Computed values

Co5 Ge3 [Cmmm], (221) surface, CoGe termination above Co3Ge; DFT (r2SCAN); isotropic surface stress f (tensile positive): 2.9 N/m
Mo4 O11 [Pnma], (011) surface, a half-occupied layer of O termination above MoO; DFT (r2SCAN); isotropic surface stress f (tensile positive): 0.7 N/m
C1 Cr3 Ge1 [Cmcm], (010) surface, Ge termination above 2 Cr; DFT (r2SCAN); isotropic surface stress f (tensile positive): -0.6 N/m
Bi1 K1 O2 [C2/c], (001) surface, O termination above KBi; DFT (r2SCAN); isotropic surface stress f (tensile positive): 0.6 N/m
Ir1 Sc3 Zn2 [Cmmm], (010) surface, Zn termination above Sc; DFT (r2SCAN); isotropic surface stress f (tensile positive): 1.1 N/m
Fe1 Ir4 [I4/m], (121) surface, Fe1 Ir4 termination above Fe1 Ir4; DFT (r2SCAN); isotropic surface stress f (tensile positive): 3.8 N/m
B4 Os4 Pr1 [P42/n], (110) surface, a half-occupied layer of Pr termination above B; DFT (r2SCAN); isotropic surface stress f (tensile positive): 0.5 N/m
Co2FeSi [Fm-3m], (100) surface, ending in half a plane of FeSi over 2 Co; DFT (r2SCAN); isotropic surface stress f (tensile positive): 3.5 N/m
Ba4 Ca8 Sr1 [R-3m], (11-20) surface, Ba4 Ca8 Sr1 termination above Ba4 Ca8 Sr1; DFT (r2SCAN); isotropic surface stress f (tensile positive): 0.0 N/m
Cd1 Mg1 Se2 [P-4m2], (112) surface, Cd1 Mg1 Se2 termination above Cd1 Mg1 Se2; r2SCAN+rVV10; isotropic surface stress f (tensile positive): 0.2 N/m
Ni2 Sn1 Tm2 [P4/mbm], (100) surface, Tm termination above Ni; DFT (r2SCAN); isotropic surface stress f (tensile positive): 1.2 N/m
Se2 Th1 [Pnma], (100) surface, Se termination above Se; r2SCAN+rVV10; isotropic surface stress f (tensile positive): 1.5 N/m
Ag1 Ga1 Te2 [I-42d], (110) surface, Te termination above AgGa; r2SCAN+rVV10; isotropic surface stress f (tensile positive): 0.7 N/m
PrNi2In [Pmma], (100) surface, ending in half a plane of Ni over PrNiIn; DFT (r2SCAN); isotropic surface stress f (tensile positive): 1.0 N/m
rock-salt SnAs [Fm-3m], (110) surface, a half-occupied layer of SnAs termination above SnAs; DFT (r2SCAN); isotropic surface stress f (tensile positive): 0.7 N/m
Lu5 O12 Ru2 [C2/m], (001) surface, a half-occupied layer of Ru termination above 2 O; DFT (r2SCAN); isotropic surface stress f (tensile positive): 2.2 N/m
rock-salt YS [Fm-3m], (110) surface, ending in half a plane of YS over YS; DFT (r2SCAN); isotropic surface stress f (tensile positive): 1.2 N/m
Ba3Sr4O7 [Immm], (011) surface, ending in half a plane of Ba over O, Ba, O and Sr; DFT (r2SCAN); isotropic surface stress f (tensile positive): 1.3 N/m
Sb1 Te1 U1 [P4/nmm], (001) surface, Te termination above U; r2SCAN+rVV10; isotropic surface stress f (tensile positive): 1.8 N/m
Cu1 Nb4 Si1 [P4/mcc], (100) surface, a half-occupied layer of Cu termination above Nb; DFT (r2SCAN); isotropic surface stress f (tensile positive): 3.7 N/m
Ag1 Ba1 Bi1 [P63/mmc], (10-12) surface, AgBi termination above 2 Ba; r2SCAN+rVV10; isotropic surface stress f (tensile positive): 0.2 N/m
Al1 Er1 Pt1 [Pnma], (001) surface, Er termination above Pt; DFT (r2SCAN); isotropic surface stress f (tensile positive): 1.9 N/m
Cu1 Ga1 U1 [P63/mmc], (0001) surface, a half-occupied layer of U termination above CuGa; DFT (r2SCAN); isotropic surface stress f (tensile positive): 2.0 N/m
CrB-type LaGa [Cmcm], (001) surface, ending in LaGa over LaGa; DFT (r2SCAN); isotropic surface stress f (tensile positive): 1.0 N/m
Cr1 Ir3 [Pm-3m], (110) surface, a half-occupied layer of CrIr termination above 2 Ir; DFT (r2SCAN); isotropic surface stress f (tensile positive): 2.1 N/m
Ge5 Se1 Te4 [I4/mmm], (310) surface, Ge5 Se1 Te4 termination above Ge5 Se1 Te4; r2SCAN+rVV10; isotropic surface stress f (tensile positive): -0.2 N/m
Nb1 Ru1 [P4/mmm], (100) surface, a half-occupied layer of Ru termination above Nb; DFT (r2SCAN); isotropic surface stress f (tensile positive): 3.6 N/m
Se3 Sr1 Zr1 [Pnma], (001) surface, Se termination above Sr; r2SCAN+rVV10; isotropic surface stress f (tensile positive): -0.2 N/m
Se2 Te1 [R-3m], (10-17) surface, Se termination above Te; r2SCAN+rVV10; isotropic surface stress f (tensile positive): 0.2 N/m